According to r²SCAN, CrAs3 [Im-3] has a mean atoms-in-molecules (AIM) charge on Cr of 1.01 e and a mean atoms-in-molecules (AIM) charge on As of -0.34 e.

At the r²SCAN level, Pd8AlSb2 [Immm] shows a mean atoms-in-molecules (AIM) charge on Pd of -0.38 e, a mean atoms-in-molecules (AIM) charge on Al of 1.79 e and a mean atoms-in-molecules (AIM) charge on Sb of 0.62 e.

At the r²SCAN level, VAl [Pmma] shows a mean atoms-in-molecules (AIM) charge on V of 0.15 e and a mean atoms-in-molecules (AIM) charge on Al of -0.15 e.

At the r²SCAN level, Cu2MgSiS4 [I-42m] shows a mean atoms-in-molecules (AIM) charge on Cu of 0.52 e, a mean atoms-in-molecules (AIM) charge on Mg of 1.68 e, a mean atoms-in-molecules (AIM) charge on Si of 2.64 e and a mean atoms-in-molecules (AIM) charge on S of -1.34 e.

According to r²SCAN+rVV10, Y4CBiSb [Cmcm] has a mean atoms-in-molecules (AIM) charge on Y of 1.58 e, a mean atoms-in-molecules (AIM) charge on C of -2.32 e, a mean atoms-in-molecules (AIM) charge on Bi of -1.94 e and a mean atoms-in-molecules (AIM) charge on Sb of -2.04 e.

According to r²SCAN+U, Cs2CoTeO6 [C2/m] has a mean atoms-in-molecules (AIM) charge on Cs of 0.90 e, a mean atoms-in-molecules (AIM) charge on Co of 1.60 e, a mean atoms-in-molecules (AIM) charge on Te of 3.28 e and a mean atoms-in-molecules (AIM) charge on O of -1.11 e.

At the r²SCAN level, LaMgPd2Ga [I-4m2] shows a mean atoms-in-molecules (AIM) charge on La of 1.57 e, a mean atoms-in-molecules (AIM) charge on Mg of 1.52 e, a mean atoms-in-molecules (AIM) charge on Pd of -1.47 e and a mean atoms-in-molecules (AIM) charge on Ga of -0.14 e.

At the r²SCAN level, Rh2SbAs [Pmc21] shows a mean atoms-in-molecules (AIM) charge on Rh of -0.29 e, a mean atoms-in-molecules (AIM) charge on Sb of 0.53 e and a mean atoms-in-molecules (AIM) charge on As of 0.05 e.

According to r²SCAN+rVV10, Cs2Tl2HgSe4 [P-1] has a mean atoms-in-molecules (AIM) charge on Cs of 0.78 e, a mean atoms-in-molecules (AIM) charge on Tl of 0.43 e, a mean atoms-in-molecules (AIM) charge on Hg of 0.28 e and a mean atoms-in-molecules (AIM) charge on Se of -0.67 e.

At the r²SCAN level, KPaTiO5 [C2/c] shows a mean atoms-in-molecules (AIM) charge on K of 0.86 e, a mean atoms-in-molecules (AIM) charge on Pa of 3.02 e, a mean atoms-in-molecules (AIM) charge on Ti of 2.24 e and a mean atoms-in-molecules (AIM) charge on O of -1.23 e.

According to r²SCAN+rVV10, Po2Se3S [C2/m] has a mean atoms-in-molecules (AIM) charge on Po of 1.21 e, a mean atoms-in-molecules (AIM) charge on Se of -0.56 e and a mean atoms-in-molecules (AIM) charge on S of -0.73 e.

At the r²SCAN level, Mg6ZnIn3 [P21/m] shows a mean atoms-in-molecules (AIM) charge on Mg of 1.33 e, a mean atoms-in-molecules (AIM) charge on Zn of -1.74 e and a mean atoms-in-molecules (AIM) charge on In of -2.07 e.

At the r²SCAN level, K2BiSi3O9 [R3] shows a mean atoms-in-molecules (AIM) charge on K of 0.89 e, a mean atoms-in-molecules (AIM) charge on Bi of 2.40 e, a mean atoms-in-molecules (AIM) charge on Si of 3.32 e and a mean atoms-in-molecules (AIM) charge on O of -1.57 e.

According to r²SCAN, TiTaNb2 [P4/mmm] has a mean atoms-in-molecules (AIM) charge on Ti of 0.78 e, a mean atoms-in-molecules (AIM) charge on Ta of -0.23 e and a mean atoms-in-molecules (AIM) charge on Nb of -0.28 e.

According to r²SCAN, Sr6Ag5 [Immm] has a mean atoms-in-molecules (AIM) charge on Sr of 1.24 e and a mean atoms-in-molecules (AIM) charge on Ag of -1.49 e.

According to r²SCAN+rVV10, Cs3Pr2HoSe6 [C2/m] has a mean atoms-in-molecules (AIM) charge on Cs of 0.77 e, a mean atoms-in-molecules (AIM) charge on Pr of 1.90 e, a mean atoms-in-molecules (AIM) charge on Ho of 1.91 e and a mean atoms-in-molecules (AIM) charge on Se of -1.34 e.